Simulation summary

Within DFT (r2SCAN), tetragonal CaMo2O4 [I41/amd] is found to have a lowest optical phonon frequency at Γ (imaginary shown as negative) of -176.2 1/cm.